When RuGe53 (F-43m, cubic) is calculated with r2SCANh, the volume of the unit cell (Z = 4) is 4873 Å³. We ran HSE06 on Mg2Cd3S5 (Imm2, orthorhombic) and found that its unit cell volume is 486.4 Å³ and its number of formula units Z is 2. When FeCo2Pd5 (Pm, monoclinic) is calculated with MACE-MPA-0 (machine-learned potential), the volume of the unit cell (8 atoms) is 112.9 Å³. When Ti4MoAl4 (P4/mmm, tetragonal) is calculated with r2SCAN, the unit cell volume is 285.5 Å³, the number of atoms in the cell is 18 and the volume per atom is 15.86 Å³.